## Pu2F5 [Ibam]
r²SCAN results
formation energy relative to the convex hull: 0.0 meV atom⁻¹
cohesive energy E_c: 5.55 eV per atom
DOS(E_F): 1.26 per eV per atom
band-structure Sommerfeld coefficient γ_band: 20.79 mJ/(mol K²)
calculated density: 10.14 g/cm³
formation energy E_f calculated with spin–orbit coupling (SOC): -3.922 eV per atom

## Mg6SrGe2 [P4/mmm]
r²SCAN results
formation energy relative to the convex hull: 51 meV atom⁻¹
cohesive energy E_c: 2.48 eV per atom
DOS(E_F): 0.30 per eV per atom
band-structure Sommerfeld coefficient γ_band: 6.30 mJ/(mol K²)
calculated density: 3.02 g/cm³

## Np2Ce2S7 [Imm2]
r²SCAN results
formation energy relative to the convex hull: 42 meV atom⁻¹
cohesive energy E_c: 5.51 eV per atom
DOS(E_F): 0.77 per eV per atom
band-structure Sommerfeld coefficient γ_band: 19.9 mJ/(mol K²)
calculated density: 6.57 g/cm³
formation energy E_f calculated with spin–orbit coupling (SOC): -2.104 eV per atom

## ZnRhNiTa [F-43m]
r²SCAN results
formation energy relative to the convex hull: 84 meV atom⁻¹
cohesive energy E_c: 5.26 eV per atom
DOS(E_F): 0.21 per eV per atom
band-structure Sommerfeld coefficient γ_band: 2.00 mJ/(mol K²)
calculated density: 12.22 g/cm³
formation energy E_f calculated with spin–orbit coupling (SOC): -0.385 eV per atom

## CrCu3F8 [C2]
r²SCAN+U results
formation energy relative to the convex hull: 103 meV atom⁻¹
DOS(E_F): 0.18 per eV per atom
band-structure Sommerfeld coefficient γ_band: 5.3 mJ/(mol K²)
calculated density: 4.21 g/cm³

## K3Li2GaF9 [P-3m1]
r²SCAN results
formation energy relative to the convex hull: 30 meV atom⁻¹
cohesive energy E_c: 3.98 eV per atom
DOS(E_F): 0.20 per eV per atom
band-structure Sommerfeld coefficient γ_band: 7.0 mJ/(mol K²)
calculated density: 3.31 g/cm³

## ZnPtMg2 [Cmcm]
r²SCAN results
formation energy relative to the convex hull: 0.0 meV atom⁻¹
cohesive energy E_c: 3.26 eV per atom
DOS(E_F): 0.34 per eV per atom
band-structure Sommerfeld coefficient γ_band: 3.16 mJ/(mol K²)
calculated density: 7.58 g/cm³
formation energy E_f calculated with spin–orbit coupling (SOC): -0.600 eV per atom

## Au2Ca3Si3 [Cmcm]
r²SCAN results
formation energy relative to the convex hull: 39 meV atom⁻¹
cohesive energy E_c: 4.08 eV per atom
DOS(E_F): 0.34 per eV per atom
band-structure Sommerfeld coefficient γ_band: 6.40 mJ/(mol K²)
calculated density: 5.61 g/cm³
formation energy E_f calculated with spin–orbit coupling (SOC): -0.708 eV per atom

## Ga7Au4La3 [C2/m]
r²SCAN results
formation energy relative to the convex hull: 64 meV atom⁻¹
cohesive energy E_c: 3.94 eV per atom
DOS(E_F): 0.36 per eV per atom
band-structure Sommerfeld coefficient γ_band: 12.0 mJ/(mol K²)
calculated density: 9.68 g/cm³
formation energy E_f calculated with spin–orbit coupling (SOC): -0.724 eV per atom

## ZrNbS4 [P2/m]
r²SCAN+rVV10 results
formation energy relative to the convex hull: 72 meV atom⁻¹
cohesive energy E_c: 5.62 eV per atom
DOS(E_F): 0.39 per eV per atom
band-structure Sommerfeld coefficient γ_band: 5.52 mJ/(mol K²)
calculated density: 4.02 g/cm³

## CuRh5Se8 [F-43m]
r²SCAN results
formation energy relative to the convex hull: 28 meV atom⁻¹
cohesive energy E_c: 4.13 eV per atom
DOS(E_F): 0.46 per eV per atom
band-structure Sommerfeld coefficient γ_band: 15.3 mJ/(mol K²)
calculated density: 7.33 g/cm³

## Rh4Zn5Ge [C2/m]
r²SCAN results
formation energy relative to the convex hull: 64 meV atom⁻¹
cohesive energy E_c: 3.73 eV per atom
DOS(E_F): 0.27 per eV per atom
band-structure Sommerfeld coefficient γ_band: 6.4 mJ/(mol K²)
calculated density: 9.90 g/cm³

## RhTiZr [Imma]
r²SCAN results
formation energy relative to the convex hull: 0.0 meV atom⁻¹
cohesive energy E_c: 5.94 eV per atom
DOS(E_F): 0.75 per eV per atom
band-structure Sommerfeld coefficient γ_band: 5.31 mJ/(mol K²)
calculated density: 7.68 g/cm³

## InPd5S [P4/mmm]
r²SCAN results
formation energy relative to the convex hull: 13 meV atom⁻¹
cohesive energy E_c: 4.11 eV per atom
DOS(E_F): 0.45 per eV per atom
band-structure Sommerfeld coefficient γ_band: 7.42 mJ/(mol K²)
calculated density: 10.19 g/cm³

## Au2Cu8Pt [Immm]
r²SCAN results
formation energy relative to the convex hull: 82 meV atom⁻¹
cohesive energy E_c: 3.98 eV per atom
DOS(E_F): 0.30 per eV per atom
band-structure Sommerfeld coefficient γ_band: 7.7 mJ/(mol K²)
calculated density: 12.21 g/cm³
formation energy E_f calculated with spin–orbit coupling (SOC): -0.011 eV per atom

## AlAg2Pd8 [C2/m]
r²SCAN results
formation energy relative to the convex hull: 17 meV atom⁻¹
cohesive energy E_c: 4.09 eV per atom
DOS(E_F): 0.77 per eV per atom
band-structure Sommerfeld coefficient γ_band: 20.0 mJ/(mol K²)
calculated density: 10.9 g/cm³

## Os2FrO6 [Fd-3m]
r²SCAN results
formation energy relative to the convex hull: 0.0 meV atom⁻¹
DOS(E_F): 0.27 per eV per atom
band-structure Sommerfeld coefficient γ_band: 5.76 mJ/(mol K²)
calculated density: 8.81 g/cm³
formation energy E_f calculated with spin–orbit coupling (SOC): -1.353 eV per atom

## La2Au3ZnAl4 [P-4m2]
r²SCAN results
formation energy relative to the convex hull: 0.0 meV atom⁻¹
cohesive energy E_c: 4.16 eV per atom
DOS(E_F): 0.45 per eV per atom
band-structure Sommerfeld coefficient γ_band: 10.6 mJ/(mol K²)
calculated density: 8.40 g/cm³
formation energy E_f calculated with spin–orbit coupling (SOC): -0.796 eV per atom

## Pd12CuAg3 [P4/mmm]
r²SCAN results
formation energy relative to the convex hull: 9 meV atom⁻¹
cohesive energy E_c: 3.89 eV per atom
DOS(E_F): 1.05 per eV per atom
band-structure Sommerfeld coefficient γ_band: 39.5 mJ/(mol K²)
calculated density: 11.43 g/cm³

## Cr5V6Si [Immm]
r²SCAN results
formation energy relative to the convex hull: 71 meV atom⁻¹
cohesive energy E_c: 4.28 eV per atom
DOS(E_F): 0.73 per eV per atom
band-structure Sommerfeld coefficient γ_band: 20.6 mJ/(mol K²)
calculated density: 6.53 g/cm³

## Mg6In5Ge [P2/m]
r²SCAN results
formation energy relative to the convex hull: 72 meV atom⁻¹
cohesive energy E_c: 2.29 eV per atom
DOS(E_F): 0.35 per eV per atom
band-structure Sommerfeld coefficient γ_band: 9.8 mJ/(mol K²)
calculated density: 4.97 g/cm³

## PdMo2V3 [P4/mmm]
r²SCAN results
formation energy relative to the convex hull: 50 meV atom⁻¹
cohesive energy E_c: 5.02 eV per atom
DOS(E_F): 0.73 per eV per atom
band-structure Sommerfeld coefficient γ_band: 10.26 mJ/(mol K²)
calculated density: 8.66 g/cm³

## Fe5MoTi6 [Cmmm]
r²SCAN results
formation energy relative to the convex hull: 50 meV atom⁻¹
cohesive energy E_c: 4.92 eV per atom
DOS(E_F): 0.64 per eV per atom
band-structure Sommerfeld coefficient γ_band: 18.1 mJ/(mol K²)
calculated density: 6.64 g/cm³

## Ni7Pt5 [C222]
r²SCAN results
formation energy relative to the convex hull: 37 meV atom⁻¹
cohesive energy E_c: 5.16 eV per atom
DOS(E_F): 0.73 per eV per atom
band-structure Sommerfeld coefficient γ_band: 20.6 mJ/(mol K²)
calculated density: 14.85 g/cm³
formation energy E_f calculated with spin–orbit coupling (SOC): -0.076 eV per atom

## Al4PdSr [Pmma]
r²SCAN results
formation energy relative to the convex hull: 45 meV atom⁻¹
cohesive energy E_c: 3.86 eV per atom
DOS(E_F): 0.28 per eV per atom
band-structure Sommerfeld coefficient γ_band: 4.02 mJ/(mol K²)
calculated density: 4.15 g/cm³

## ZrAg3Te4 [P-43m]
r²SCAN+rVV10 results
formation energy relative to the convex hull: 95 meV atom⁻¹
cohesive energy E_c: 3.54 eV per atom
DOS(E_F): 1.00 per eV per atom
band-structure Sommerfeld coefficient γ_band: 18.88 mJ/(mol K²)
calculated density: 6.07 g/cm³
formation energy E_f calculated with spin–orbit coupling (SOC): -0.358 eV per atom

## AuPdFe [I4mm]
r²SCAN results
formation energy relative to the convex hull: 44 meV atom⁻¹
cohesive energy E_c: 4.13 eV per atom
DOS(E_F): 0.73 per eV per atom
band-structure Sommerfeld coefficient γ_band: 5.16 mJ/(mol K²)
calculated density: 13.25 g/cm³
formation energy E_f calculated with spin–orbit coupling (SOC): -0.076 eV per atom

## Al4Pt2Ti [R-3m]
r²SCAN results
formation energy relative to the convex hull: 1 meV atom⁻¹
cohesive energy E_c: 5.28 eV per atom
DOS(E_F): 0.45 per eV per atom
band-structure Sommerfeld coefficient γ_band: 7.42 mJ/(mol K²)
calculated density: 8.21 g/cm³
formation energy E_f calculated with spin–orbit coupling (SOC): -0.929 eV per atom

## IrLaB [Cmce]
r²SCAN results
formation energy relative to the convex hull: 25 meV atom⁻¹
cohesive energy E_c: 6.50 eV per atom
DOS(E_F): 0.45 per eV per atom
band-structure Sommerfeld coefficient γ_band: 3.18 mJ/(mol K²)
calculated density: 9.92 g/cm³
formation energy E_f calculated with spin–orbit coupling (SOC): -0.755 eV per atom

## Ra5Al5Pb [P-6m2]
r²SCAN results
formation energy relative to the convex hull: 0.0 meV atom⁻¹
cohesive energy E_c: 2.86 eV per atom
DOS(E_F): 0.37 per eV per atom
band-structure Sommerfeld coefficient γ_band: 9.6 mJ/(mol K²)
calculated density: 6.11 g/cm³
formation energy E_f calculated with spin–orbit coupling (SOC): -0.312 eV per atom

## Al3RhGd3Ge2 [P-62m]
r²SCAN results
formation energy relative to the convex hull: 0.0 meV atom⁻¹
cohesive energy E_c: 4.90 eV per atom
DOS(E_F): 0.29 per eV per atom
band-structure Sommerfeld coefficient γ_band: 6.12 mJ/(mol K²)
calculated density: 7.35 g/cm³

## Al3Pd4Zr2 [C2/m]
r²SCAN results
formation energy relative to the convex hull: 97 meV atom⁻¹
cohesive energy E_c: 5.04 eV per atom
DOS(E_F): 0.48 per eV per atom
band-structure Sommerfeld coefficient γ_band: 10.08 mJ/(mol K²)
calculated density: 7.58 g/cm³